## MgInAl2 (space group P4mm, No. 99)
DFT-r2SCAN results
permittivity at 633 nm (ε1): -50
permittivity at 633 nm (ε2): 23

## Ca2CuZn3Ga4 (space group P-4m2, No. 115)
DFT-r2SCAN results
field gradient Vzz (Ca): 0.99 ×10²¹ V/m²
field gradient's asymmetry (Ca): 0.33
quadrupole coupling size (Ca): 0.977 MHz
highest NQR line (Ca): 0.207 MHz
field gradient Vzz (Cu): -0.29 ×10²¹ V/m²
field gradient's asymmetry (Cu): 0.00